Simulation summary

[HSE06] tetragonal WAuNi2 (No. 119): unit-cell volume (8 atoms) = 105.7 Å³, volume per atom = 13.21 Å³
[OFR2] tetragonal La3Au2 (No. 127): volume of the conventional unit cell (10 atoms) = 281.8 Å³
[GGA-PBEsol] rhombohedral Pb4S3Se (No. 166): unit cell volume (hexagonal axes) = 630.7 Å³, number of formula units Z = 3
[MACE-MPA-0+D3(BJ) (machine-learned potential)] WMoTe4 (P-6m2): unit cell volume = 147.2 Å³, number of formula units Z = 1
[GGA-PBEsol] tetragonal BaSc2As2 (No. 139): volume of the conventional unit cell (Z = 2) = 257.2 Å³
[r²SCAN] orthorhombic Na3Ba2SrAsSb2 (No. 38): unit cell volume (18 atoms) = 590.3 Å³
[r2SCAN+rVV10] rhombohedral CsTa3O6 (No. 148): conventional cell volume (hexagonal axes, 60 atoms) = 1013 Å³
[HSE06] tetragonal CaZn4Al10Te20 (No. 82): unit cell volume = 2246 Å³, number of atoms in the cell = 70
[HSE06] tetragonal TaBO4 (tantalum borate) (No. 88): unit cell volume (Z = 4) = 193.4 Å³, volume per atom = 8.060 Å³
[r²SCAN] monoclinic ScMoN2 (No. 12): unit cell volume (Z = 4) = 170.2 Å³
[GFN1-xTB (tight binding)] rhombohedral Pb5SnZnSe7 (No. 160): unit cell volume (hexagonal axes, 42 atoms) = 1048 Å³
[PET-MAD-S 1.6 (machine-learned potential)] Ca2AgC (Cmcm): volume of the unit cell (16 atoms) = 347.5 Å³, volume per atom = 21.72 Å³
[r2SCAN+D3(BJ)] orthorhombic SrHOI (No. 62): volume of the unit cell (Z = 4) = 348.7 Å³, volume per atom = 21.79 Å³
[GGA-PBEsol] monoclinic In2Ga3AlSb4As2 (No. 8): cell volume = 682.8 Å³, number of formula units Z = 2
[r²SCAN] Nb3SiC (Cmcm): unit cell volume = 288.0 Å³, number of formula units Z = 4, volume per atom = 14.40 Å³
[GGA-PBEsol] monoclinic Ti5MoC6 (No. 12): unit cell volume (Z = 2) = 237.9 Å³
[SevenNet-0+D3(BJ) (machine-learned potential)] trigonal CaInAs (No. 156): unit-cell volume (Z = 1) = 79.27 Å³
[r²SCAN] tetragonal PtPdSi (No. 119): cell volume = 92.28 Å³, number of atoms in the cell = 6
[GGA-PBEsol] orthorhombic CaLaIrNi (No. 38): unit cell volume (8 atoms) = 176.5 Å³
[rVV10] Mo3Te5Se (R3): unit cell volume (hexagonal axes, Z = 3) = 703.7 Å³
[PBEsol+D3(BJ)] tetragonal BaCuPO4 (No. 82): volume of the unit cell = 218.0 Å³, number of formula units Z = 2
[LDA] orthorhombic MgGeZn3O5 (No. 44): volume of the conventional unit cell (Z = 2) = 242.5 Å³
[HSE06] tetragonal Cd4Sb2S (No. 139): unit cell volume (14 atoms) = 390.2 Å³
[HSE06+D3] monoclinic As2Se3 (arsenic selenide) (No. 12): unit cell volume = 490.6 Å³, number of atoms in the cell = 20